r2SCAN meta-GGA predicts that Hf3Zr4P8 [C2/m] has an average volume per atom of 19.2 A^3/atom. r2SCAN+rVV10 predicts that CsCl2F [P4/mmm, No. 123] has a formation energy relative to the convex hull of 12 meV per atom, an energy of cohesion of 2.69 eV atom⁻¹ and a volumetric mass density of 3.14 g/cm^3. RPBE gives the (201) surface plane of niobium oxide Nb4O5 [P4_2/nmc, No. 137] a carbon adsorption energy calculated with the RPBE functional of 0.25 eV. SevenNet-l3i5 (machine-learned potential) gives MnFe3PdNi5 intermetallic [Pmm2, No. 25] a formation energy per atom of -0.07 eV atom⁻¹.